Simulation summary

| Crystal | Symmetry | Case | Method | Result |
|---|---|---|---|---|
| MnPt6Ag | P4/mmm | - | r2SCAN meta-GGA | calculated band gap in the presence of spin-orbit coupling 0.00 eV |
| rhombohedral Cd1 Hg1 Po2 | R3m | - | r²SCAN+rVV10 | calculated band gap in the presence of spin-orbit coupling 0.00 eV |
| orthorhombic At1 Br1 La1 | Cmcm | - | r²SCAN+rVV10 | calculated band gap in the presence of spin-orbit coupling 0.00 eV |
| Ga2BiSb | I-42d | - | r²SCAN+rVV10 | calculated band gap in the presence of spin-orbit coupling 0.00 eV |
| orthorhombic Au1 Ge1 Si2 Sr2 | Fmmm | - | r2SCAN meta-GGA | calculated band gap in the presence of spin-orbit coupling 0.00 eV |
| Ge1.5Si1.5N4 | P63/m | random alloy | HSE06 hybrid DFT | calculated band gap in the presence of spin-orbit coupling 4.86 eV; calculated direct band gap 4.92 eV |
| Mg<sub>0.633</sub>Zn<sub>0.367</sub>SiAs<sub>2</sub> | I-42d | randomly substituted solid solution | HSE06 hybrid DFT | calculated band gap in the presence of spin-orbit coupling 1.77 eV; calculated bandgap bowing coefficient b -0.09 eV |
| hexagonal Co1 Ge2 Hf6 | P-62m | - | r2SCAN meta-GGA | calculated band gap in the presence of spin-orbit coupling 0.00 eV |